Simulation summary

We ran HSE06 on the (Be_B + Be_B) complex in h-boron nitride (P6_3/mmc, No. 194) and found that its binding energy (positive if they attract) (Fermi level at the valence band's top) is 0.63 eV, its binding energy (positive if they attract) (Fermi level at mid-gap) is -1.21 eV, its binding energy (positive if they attract) (Fermi level at the conduction band's bottom) is -1.21 eV and its binding energy (positive if they attract) (between neutral defects) is 0.61 eV.